DFT results

Crystal  Symmetry  Method  Result
AlGaLiSc  Pmmm, No. 47  HSE06  unit-cell volume (Z = 1) 69.07 Å³
As2Se3 (diarsenic triselenide)  C2/m, No. 12  r2SCAN+D4  unit-cell volume (20 atoms) 485.1 Å³
MnBe2Cl6  C2/c, No. 15  r2SCAN+U  unit-cell volume (Z = 4) 840.2 Å³
NaBiW2O8 (sodium bismuth double tungstate)  I-4, No. 82  PBEsol  unit-cell volume (24 atoms) 315.1 Å³; volume per atom 13.13 Å³
InBO2  R-3m  r2SCAN  unit-cell volume (hexagonal axes) 1363 Å³; number of atoms in the cell 72; volume per atom 18.93 Å³
OsCrBa2O6  P-6m2, No. 187  HSE06  unit-cell volume 271.6 Å³; number of formula units Z 2
BiAuSr  P63/mmc, No. 194  LDA  unit-cell volume 167.4 Å³; number of atoms in the cell 6
WO3 (tungstia)  Pbcn, No. 60  HSE06  unit-cell volume (Z = 8) 441.2 Å³
CuOBr  Pna21, No. 33  rVV10  unit-cell volume 952.6 Å³; number of formula units Z 16
ScErO2  R-3m, No. 166  HSE06  unit-cell volume (hexagonal axes, Z = 3) 201.8 Å³
Sr2OTe  P4/nmm, No. 129  TM  unit-cell volume 215.0 Å³; number of atoms in the cell 8
CuAuK2Se2  C2/m, No. 12  MACE-MPA-0 (machine-learned potential)  unit-cell volume 391.0 Å³; number of atoms in the cell 12